Calculated properties

Task: estimate the r²SCAN+rVV10 result for P63/mmc La(0001) on top of P63/mmc Zr(0001).
Answer: ideal work of separation 2.47 J m-2, shortest interatomic distance across the interface 3.08 Å and contact potential difference Φ(La) − Φ(Zr) -1.00 eV

Q: What does r²SCAN+rVV10 give for Fm-3m Pd(110) on Cmc21 Si2N2O(110), fit 3 (remark: this method failed a lab check: work of separation)?
A: The ideal work of separation is 1.92 J m-2.

Task: estimate the r²SCAN+rVV10 result for P21/c CaTiSiO5(100) on top of Fm-3m GeTe(111).
Answer: ideal work of separation 0.50 J m-2, shortest interatomic distance across the interface 1.95 Å and dipole-induced potential shift at the interface -0.35 eV

Q: What does r²SCAN+rVV10 give for P63/mmc Nb2AlC(0001) on Fm-3m Pd(111)?
A: The ideal work of separation is 5.43 J m-2, the shortest interatomic distance across the interface is 2.47 Å and the contact potential difference Φ(Nb2AlC) − Φ(Pd) is -0.537 eV.

Q: What does r²SCAN+rVV10 give for I4/mmm In(001) on top of I-42m Cu2ZnSiTe4(001) (remark: this method failed a lab check: work of separation)?
A: The ideal work of separation is 0.671 J m-2.

Task: estimate the r²SCAN+rVV10 result for Fm-3m YB12(100) on Pnma YScO3(100) (remark: this method failed a lab check: work of separation).
Answer: ideal work of separation 2.03 J m-2

Q: What does r²SCAN+rVV10 give for Fm-3m NdS(100) on top of Pm-3m PrCd(100)?
A: The ideal work of separation is 1.16 J m-2, the shortest interatomic distance across the interface is 2.83 Å and the contact potential difference Φ(NdS) − Φ(PrCd) is -0.484 eV.

Q: What does r²SCAN+rVV10 give for Fm-3m Pt(111) on Cmcm BaPd(010)?
A: The ideal work of separation is 2.26 J m-2, the shortest interatomic distance across the interface is 2.78 Å and the contact potential difference Φ(Pt) − Φ(BaPd) is 3.67 eV.

Task: estimate the r²SCAN+rVV10 result for Fm-3m RbBr(110) on Fd-3m Gd2Ti2O7(110), fit 2.
Answer: ideal work of separation 0.523 J m-2, shortest interatomic distance across the interface 2.88 Å and dipole-induced potential shift at the interface -0.136 eV

Q: What does r²SCAN+rVV10 give for P-3m1 Zr5Te6(10-11) on top of P4/mbm V3B2(100)?
A: The ideal work of separation is 2.40 J m-2, the shortest interatomic distance across the interface is 2.31 Å and the contact potential difference Φ(Zr5Te6) − Φ(V3B2) is 0.527 eV.

Q: What does r²SCAN+rVV10 give for I-42d AgInSe2(110) on top of P-3m1 La2O2Se(0001)?
A: The ideal work of separation is 0.615 J m-2, the shortest interatomic distance across the interface is 2.07 Å and the dipole-induced potential shift at the interface is 1.31 eV.

Q: What does r²SCAN+rVV10 give for Pm-3m NbIr3(100) on I4/mmm Mn2Au(001)?
A: The ideal work of separation is 3.96 J m-2, the shortest interatomic distance across the interface is 2.38 Å and the contact potential difference Φ(NbIr3) − Φ(Mn2Au) is 0.92 eV.

Task: estimate the r²SCAN+rVV10 result for Pm-3m TmIn3(100) on top of Fm-3m GeTe(100) (remark: this method failed a lab check: work of separation).
Answer: ideal work of separation 1.21 J m-2

Task: estimate the r²SCAN+rVV10 result for I4/mmm Gd2BiO2(101) on P4/mmm NbIr(100).
Answer: ideal work of separation 2.33 J m-2, shortest interatomic distance across the interface 2.03 Å and contact potential difference Φ(Gd2BiO2) − Φ(NbIr) -0.23 eV

Task: estimate the r²SCAN+rVV10 result for Im-3m Fe(110) on top of F-43m CuI(110) (remark: this method failed a lab check: work of separation).
Answer: ideal work of separation 1.48 J m-2

Q: What does r²SCAN+rVV10 give for P-3m1 La2O3(0001) on top of Fm-3m ThO2(111)?
A: The ideal work of separation is 2.17 J m-2, the shortest interatomic distance across the interface is 2.38 Å and the dipole-induced potential shift at the interface is -0.812 eV.